r2SCAN + SOC run on SrMnGe2S6 [C2/c] finished: magnetic anisotropy constant = 0.0071 MJ/m³, magnetic anisotropy energy = 0.011 meV per magnetic atom
r2SCAN + SOC run on V2CuSb3 [P-4m2] finished: magnetic anisotropy constant = -1.67 MJ/m³, magnetic anisotropy energy = -0.58 meV per magnetic atom, spin magnetisation = 0.22 T